Simulation summary

rhombohedral RbPt$_{2}$Te$_{3}$ (R$\bar{3}$m) was studied in r²SCAN+rVV10, harmonic, where its square root of the one-axis MSD of tellurium atoms at 298 K from vdW-corrected r²SCAN equals 0.1176 angstrom.